Formula  Space group  System  Functional  Surface relaxation Δz of the outer F atoms (relative to the slab center, outward positive) [Å]
triclinic AuSb2F12  P-1, triclinic  (001)-oriented surface, F termination above F and SbF  r2SCAN+rVV10  0.02